Computed values

SevenNet-l3i5 (machine-learned potential) gives orthorhombic Al3Cu2NiScY2 [Amm2, No. 38] a lowest optical phonon at the zone centre (negative if imaginary) of 102.0 cm⁻¹.
MACE-MPA-0 (machine-learned potential) predicts that rhombohedral Cu5Si [R32, No. 155] (at the lattice parameters of Cu5Ge) has a lowest optical phonon at the zone centre (negative if imaginary) of 83.54 cm⁻¹.
r2SCAN meta-GGA gives InAlPAs [P3m1] (+4.5% shear strain between [1-100] and [0001]) a lowest optical phonon at the zone centre (negative if imaginary) of 43.57 cm⁻¹, a mean electronic relative permittivity of 8.933 and a long-wavelength refractive index (mean over directions) of 2.989.
rVV10 gives cubic NSe2 [Im-3, No. 204] a lowest optical phonon at the zone centre (negative if imaginary) of -30.30 cm⁻¹.
DFT (PBEsol) predicts that Na2CdZnF6 [Fm-3m] has a lowest optical phonon at the zone centre (negative if imaginary) of -134.7 cm⁻¹, a mean electronic relative permittivity of 2.286, a long-wavelength refractive index (mean over directions) of 1.512 and a birefringence (extraordinary less ordinary index) of 0.000.
DFT (PBEsol) gives geikielite (TiMgO3) (-4.5% uniaxial strain parallel to [0001]) a lowest optical phonon at the zone centre (negative if imaginary) of 236.2 cm⁻¹, a mean lattice thermal conductivity at 300 K of 13.72 W/(m K), a lattice thermal conductivity across the c axis at 300 K of 14.25 W/(m K), a lattice thermal conductivity along the c axis at 300 K of 12.67 W/(m K) and a mean lattice thermal conductivity at 300 K with a single isotope of each element of 13.87 W/(m K). When unstrained TiMgO3 (R-3) is measured, the thermal conductivity is 6.7 W/(m K) (ceramic, 298 K, 1.7% porosity) and the thermal conductivity is 7.53 W/(m K) (commercial dielectric ceramic grade).
HSE06 hybrid DFT gives cubic CuWTaTi [F-43m, No. 216] a lowest optical phonon at the zone centre (negative if imaginary) of 167.3 cm⁻¹.
DFT (PBEsol) predicts that Li3Sb [Fm-3m] (+3.6% shear strain between [110] and [001]) has a lowest optical phonon at the zone centre (negative if imaginary) of 159.9 cm⁻¹.
r2SCAN meta-GGA gives tetragonal Rb2SCl4IBr [I4mm, No. 107] a lowest optical phonon at the zone centre (negative if imaginary) of 18.32 cm⁻¹.
DFT (PBEsol) predicts that Si4C3Ge [I-42m] (at 2.5 GPa) has a lowest optical phonon at the zone centre (negative if imaginary) of 207.1 cm⁻¹.
r2SCAN meta-GGA predicts that rhombohedral BiLi2NaBr6 [R-3, No. 148] has a lowest optical phonon at the zone centre (negative if imaginary) of 47.09 cm⁻¹, a mean electronic relative permittivity of 3.529, a long-wavelength refractive index (mean over directions) of 1.878 and a birefringence (extraordinary less ordinary index) of -0.175.
DFT (PBEsol) gives trigonal Al3PSb2 [P3m1, No. 156] (at the lattice parameters of Ga3PSb2) a lowest optical phonon at the zone centre (negative if imaginary) of 32.45 cm⁻¹.
PET-OMat-S (machine-learned potential) gives rhombohedral TaInCd2O6 [R3, No. 146] a lowest optical phonon at the zone centre (negative if imaginary) of 63.86 cm⁻¹.
DFT (PBEsol) predicts that hcp Ir [P63/mmc, No. 194] ((11-20) biaxial strain, ε = +3.6%) has a lowest optical phonon at the zone centre (negative if imaginary) of 103.3 cm⁻¹.
PET-OMat-S (machine-learned potential) gives orthorhombic Al2GaB2N5 [Imm2, No. 44] a lowest optical phonon at the zone centre (negative if imaginary) of 173.8 cm⁻¹.
r2SCAN meta-GGA predicts that cubic GaPtFeMn [F-43m, No. 216] (remark: doubtful) has a lowest optical phonon at the zone centre (negative if imaginary) of 150.5 cm⁻¹.